formula & functional & remark & result \\
\hline
Os(0001) on Ti-ended PbTiO3(100) (tetragonal perovskite structure) & r2SCAN+rVV10 & this method failed a lab check: a work of adhesion's change between two substrates & work of separation 1.92 J/m²; work of adhesion (at most twice the metal's surface energy) 1.92 J/m²; contact angle 118 degrees \\
Fm-3m KH(100)/Fm-3m SrSe(100) & r2SCAN+rVV10 & - & work of separation 0.327 J/m²; shortest distance across 2.67 Å; interface dipole -1.53 eV \\
Fm-3m LaBi(100)/P2$_{1}$/c MoO$_{2}$(010) & r2SCAN+rVV10 & - & work of separation 1.19 J/m²; shortest distance across 2.24 Å; contact potential -2.29 eV \\
Fm-3m Al(110)/Fd-3m Y$_{2}$Ti$_{2}$O$_{7}$(110) & r2SCAN+rVV10 & this method failed a lab check: work of separation & work of separation 0.949 J/m² \\
I4/mmm In(110) on Pnma NiSi(001), fit 3 & r2SCAN+rVV10 & - & work of separation 1.95 J/m²; shortest distance across 2.71 Å; contact potential -0.489 eV \\
Pm-3m TmTl(100)/Fm-3m SrO(100) & r2SCAN+rVV10 & this method failed a lab check: work of separation & work of separation 1.95 J/m² \\
F-43m GaN(110)/Amm2 BaTiO$_{3}$(010) & r2SCAN+rVV10 & - & work of separation 1.27 J/m²; shortest distance across 1.91 Å; interface dipole 1.39 eV \\
Pm-3m YPt3(110) on Cm InGa3N4(010) [wurtzite (11-20)] & r2SCAN+rVV10 & this method failed a lab check: work of separation & work of separation 2.43 J/m² \\
I-4 ZnIn$_{2}$Te$_{4}$(100)/C2/m Al$_{2}$O$_{3}$(100) & r2SCAN+rVV10 & - & work of separation 0.15 J/m²; shortest distance across 3.13 Å; interface dipole -0.06 eV \\
Fd-3m MgAl$_{2}$O$_{4}$(110)/Fd-3m CoAl$_{2}$O$_{4}$(110) & r2SCAN+rVV10 & - & work of separation 4.80 J/m²; shortest distance across 1.91 Å; interface dipole -1.02 eV \\
R-3m Bi(01-15)/Fm-3m CaTe(100) & r2SCAN+rVV10 & this method failed a lab check: work of separation & work of separation 0.34 J/m² \\
P6$_{3}$/mmc V$_{2}$AlC(0001)/P4/nmm NdOBr(001) & r2SCAN+rVV10 & this method failed a lab check: work of separation & work of separation 0.84 J/m² \\
P6$_{3}$mc GaN(10-10)/P2$_{1}$/m V$_{2}$O$_{5}$(001), fit 2 & r2SCAN+rVV10 & - & work of separation 0.475 J/m²; shortest distance across 1.93 Å; interface dipole -1.52 eV \\
Ta-terminated Ta$_{2}$N(10−11) covered by Cu(001) & r2SCAN+rVV10 & - & work of separation 4.11 J/m²; work of adhesion (at most twice the metal's surface energy) 4.04 J/m²; contact angle 0 degrees; spacing 1.12 Å \\
Pm-3m VRh$_{3}$(100)/Pm-3m NbRh$_{3}$(100), fit 2 & r2SCAN+rVV10 & - & work of separation 6.33 J/m²; shortest distance across 2.65 Å; contact potential 0.315 eV \\
P2$_{1}$2$_{1}$2$_{1}$ BaGeO$_{3}$(001)/P3$_{1}$21 Te(10-10) & r2SCAN+rVV10 & - & work of separation 0.467 J/m²; shortest distance across 2.79 Å; interface dipole -1.07 eV \\
Fm-3m TmN(100)/P4$_{2}$/mnm SnO$_{2}$(100) & r2SCAN+rVV10 & - & work of separation 0.96 J/m²; shortest distance across 2.36 Å; interface dipole -2.11 eV \\
P6$_{3}$/mmc Ti$_{2}$InN(10-11)/Ccce AuSn$_{4}$(010) & r2SCAN+rVV10 & - & work of separation 1.60 J/m²; shortest distance across 2.69 Å; contact potential -0.47 eV \\
P63/mmc Ta2GaC(0001) on F-43m ZnSe(110) & r2SCAN+rVV10 & this method failed a lab check: work of separation & work of separation 2.41 J/m² \\
I4/mmm TaNi2(110) on Pnma InSbS3(001) & r2SCAN+rVV10 & this method failed a lab check: work of separation & work of separation 2.18 J/m² \\
P-6m2 InSe(0001)/Fd-3m Si(110), fit 3 & r2SCAN+rVV10 & - & work of separation 0.661 J/m²; shortest distance across 2.27 Å; interface dipole 0.540 eV \\
F-43m InP(110) on Ia-3 Dy2O3(110) & r2SCAN+rVV10 & - & work of separation 0.747 J/m²; shortest distance across 2.17 Å; interface dipole 1.74 eV \\
Fm-3m Al(111)/P6$_{3}$/mcm Mn$_{5}$Ge$_{3}$(0001), fit 2 & r2SCAN+rVV10 & - & work of separation 2.10 J/m²; shortest distance across 2.43 Å; contact potential 0.379 eV \\
P-42$_{1}$c Pd$_{4}$Se(100)/Fm-3m Au(111) & r2SCAN+rVV10 & - & work of separation 2.97 J/m²; shortest distance across 2.70 Å; contact potential -0.412 eV \\